Calculated properties

With PET-OMAD-S (machine-learned potential), we obtain for CdPbBi2 (space group I-42d) a min. optical phonon freq. at Γ (imag. as negative) of 16.69 1/cm.